First-principles data

[PET-OMat-S+D3(BJ) (machine-learned potential)] BeZn3S3Se in R3m: volume of the conventional unit cell (hexagonal axes, 24 atoms) = 448.7 Å³, volume per atom = 18.69 Å³